DFT results

Calculations on Sc5Ni2Pt (space group I4/mcm) with r2SCAN meta-GGA yield a free-carrier plasma energy without interband screening of 2.06 eV, an unscreened plasma energy (minimum over polarisation directions) of 1.74 eV, an energy of the lowest-lying plasmon of 12.35 eV, a localized surface plasmon resonance quality factor −ε_1/ε_2 at 633 nm of 0.12, a solar absorptance of an opaque sample of 44 % and a visible light transmittance of a 10 nm film of 30 %.
Calculations on MnAu2Zn2 (space group C2/m) with r2SCAN + SOC yield an orbital moment μ_L of Au for b-axis magnetisation of 0.018 Bohr magnetons.
With r2SCAN+rVV10, we obtain for CsAuI2Br2 (space group P21/c) a calculated minimum vertical band gap in the presence of SOC of 1.12 eV.
Calculations on Li replacing Hg in Cu2HgGeSeS3 (space group Cm) (in the growth that favours it most) with r2SCAN with HSE06 band edges yield a midgap formation energy of 0.22 eV.
Calculations on La10Si3Sb3 (space group P-62m) with r2SCAN meta-GGA yield a local magnetic moment on Si of -0.07 Bohr magnetons.
With HSE06 hybrid DFT, we obtain for a random alloy of Sn0.929S0.071O2 (space group P42/mnm) a calculated band gap of 2.2 eV.
Calculations on C4H18B10N2 (space group C2/c) with r2SCAN+rVV10 yield a dE_g/dP of -48.4 meV/GPa, a calculated band-gap deformation potential dE_g/d ln V of 0.63 eV, a calculated hydrostatic deformation potential of the lowest direct gap (dE/d ln V) of 0.55 eV and a bulk modulus (K) of 13.0 GPa.
With DFT (PBEsol), we obtain for Au2ZnSiS4 (space group Pmn21) (remark: without LO-TO splitting) a maximum zone-center phonon frequency (no LO-TO splitting) of 513 cm-1.
With r2SCAN+rVV10, we obtain for ordered Mg0.5Zn0.5Se (space group Cm) a dE_g/dP of 72.6 meV/GPa, a calculated band-gap deformation potential dE_g/d ln V of -4.25 eV, a calculated hydrostatic deformation potential of the lowest direct gap (dE/d ln V) of -4.25 eV and a bulk modulus (K) of 58.6 GPa.
With HSE06 hybrid DFT, we obtain for SiS (space group Pnma) a calculated minimum direct band gap of 1.39 eV.
With r2SCAN meta-GGA, we obtain for MgZr5Zn6 (space group Immm) a formation energy of -0.3 eV/atom.
Calculations on Sr2IF3 (space group C2/m) with r2SCAN meta-GGA yield a formation energy of -3.6 eV/atom.
With r2SCAN meta-GGA, we obtain for VPd6Al (space group P4/mmm) a net spin moment of 0.0 μB/atom.
Calculations on Ta2NbMo2S10 (space group P1) with r2SCAN+rVV10+SOC yield a density of states N(E) averaged over approximately E_F ± 0.4 eV of 0.380 states/eV per atom.
Calculations on Sc2OS (space group P63/mmc) with r2SCAN+rVV10 yield a reflectance difference between polarizations at 633 nm of 9 points.
Calculations on La3CuAl2O9 (space group P-3m1) with r2SCAN meta-GGA yield a maximum spin moment within an atomic sphere of 1.05 Bohr magnetons.
Calculations on TiSnF6 (space group P2/c) with r2SCAN+rVV10 shifted to the HSE06 gap yield a direct absorption onset at α = 1 μm⁻¹ of 4.42 eV, a calculated onset–gap separation (E_onset − E_gap) of 0.10 eV, a direct absorption onset at α = 10 μm⁻¹ of 4.60 eV, an α at 589 nm (direct transitions only) of 0.00 per μm and a maximum theoretical PV efficiency for a 0.5-micrometer-thick absorber (direct absorption only) of 0.0 %.
Calculations on the (100) surface of PbCl2-type BaBrCl (space group Pnma) (ending in Cl over Br) with r2SCAN+rVV10 yield a surface energy γ of 0.4 J/m².
Calculations on EuCo4P3 (space group P4/mmm) with DFT (PBEsol) yield a density of states N(E) averaged over approximately E_F ± 0.2 eV of 0.597 states/eV per atom, a spin polarization P close to the Fermi level of 23.33 % and a maximum local spin moment of 6.663 Bohr magnetons.
Calculations on MgPbCdCuTe4 (space group P2/m) with MACE-MPA-0 (machine-learned potential) yield a shear modulus (VRH average) of 14.52 GPa, a Hill-averaged Young's modulus of 38.14 GPa, a polycrystalline Poisson's ratio ν (Hill average) of 0.313, an isotropic aggregate V_P of 2.873 km/s, a polycrystalline transverse sound velocity of 1.499 km/s and a Debye temperature from elastic constants of 161.6 K.
Calculations on epsilon1-Cu3Ge (space group Pmmn) (-1.5% uniaxial strain along [001]) with MACE-MPA-0 (machine-learned potential) yield a mean atomic volume of 13 Å³/atom.
Calculations on mobile holes (h⁺) in La2NCl3 (space group Ibam) with r2SCAN + SOC yield a (PF/τ)_max (300 K) of 6.6 ×10¹⁰ W/(m K² s), a (PF/τ)_max (600 K) of 14 ×10¹⁰ W/(m K² s) and a (PF/τ)_max (900 K) of 15 ×10¹⁰ W/(m K² s).
With r2SCAN+rVV10, we obtain for C2/c ZnSiO3(110) on F-43m BP(110) a W_sep of 1.26 J/m², a shortest interatomic distance across the interface of 1.46 Å and a dipole-induced potential shift at the interface of 0.79 eV.
Calculations on As on Ga's site in CuPt-ordered Ga2AsP (space group R3m) (site 3a at 0 0 0, in the growth that favours it most) with r2SCAN with HSE06 band edges yield a formation energy (charge +2, Fermi level at VBM) of 0.34 eV, a formation energy (charge +1, Fermi level at VBM) of 0.94 eV, a formation energy (charge 0, Fermi level at VBM) of 1.91 eV, a formation energy (charge -1, Fermi level at VBM) of 3.73 eV, a formation energy (charge -2, Fermi level at VBM) of 5.68 eV and a formation energy (charge -3, Fermi level at VBM) of 7.98 eV.
With r2SCAN meta-GGA, we obtain for La4ON3 (space group Cmmm) a width of the energy range where the principal components of Re ε differ in sign of 0.00 eV and a mean imaginary dielectric constant ε₂ due to interband transitions at wavelengths of 800 to 2500 nm of 0.33.
Calculations on Hf3FeRu2 (space group P4/mmm) with r2SCAN meta-GGA yield a Curie–Weiss temperature of 433 K.
Calculations on Tc3Se4Cl (space group P-1) with r2SCAN+rVV10 shifted to the HSE06 gap yield a long-wavelength index of refraction of 3.71, an ε_∞ of 13.8, a n at 589 nm of 4.15, a birefringence in the long-wavelength limit of 0.363, a birefringence Δn at 589 nm of 0.552 and a direct absorption onset at α = 1 μm⁻¹ of 1.16 eV.
With r2SCAN meta-GGA, we obtain for ScCo3GeC (space group P6/mmm) an intraband plasma frequency of 2.75 eV, an RMS Fermi velocity of 3.71 ×10⁵ m/s, a resistivity–mean free path product (ρλ) of 24.8 ×10⁻¹⁶ Ω m², a lowest free-carrier plasma energy of 2.10 eV, a maximum Drude plasma frequency of 3.73 eV and a product of bulk resistivity and mean free path (ρ_0λ) along the optimal axis of 14.5 ×10⁻¹⁶ Ω m².
Calculations on NbWS4 (space group P-6m2) (double counting: fixed, bands: r2scan, kelvin: 600) with r2SCAN+DMFT at 600 K with a fixed double counting yield a magnetic-ion share of the DMFT DOS at the gap edge where that share is smaller (0 if gapless or if a wide band sets the gap) of 0.00 %.
Calculations on Sc2AuAl (space group Amm2) with r2SCAN meta-GGA yield a width of the energy range where the principal components of Re ε differ in sign of 0.00 eV and a mean imaginary dielectric constant ε₂ due to interband transitions at wavelengths of 800 to 2500 nm of 37.
Calculations on Rb2Pu3O8(SeO3)2 (space group P-1) with r2SCAN shifted to the HSE06 gap yield a refractive index at 589 nm at 8° to the c axis of 1.90, a refractive index at 589 nm for light polarized at 45° to b of 1.97 and an index of refraction at 23° to the a-axis for a wavelength of 589 nm of 2.03.
With r2SCAN meta-GGA, we obtain for Sc3Mg2Pd3 (space group P63/mcm) a lightness in the CIE L*a*b* color space of 81, a CIE 1976 a* coordinate of 1, a color parameter b* of 13 and a chroma C* of 13.